| formula | space group | method | result |
|---|---|---|---|
| CuAuAl2O4 | P-6m2, #187 | DFT (r2SCAN) | vibrational entropy at 50 K 10.4 J/(mol K); vibrational entropy at 100 K 35.2 J/(mol K); vibrational entropy at 200 K 88.8 J/(mol K); vibrational entropy at 298 K 139.2 J/(mol K); vibrational entropy at 600 K 255.2 J/(mol K); vibrational entropy at 1000 K 351.2 J/(mol K) |
| Ta2S8I | I422, #97 | r²SCAN+rVV10 | energy above hull (E_hull) 21 meV/atom; atomization energy per atom 4.57 eV/atom; electronic density of states at the Fermi level N(EF) 0.07 per eV per atom; unrenormalized Sommerfeld coefficient γ0 1.9 mJ/(mol K²); crystallographic density Dx 4.79 g/cm3; SOC-corrected formation energy -0.675 eV/atom |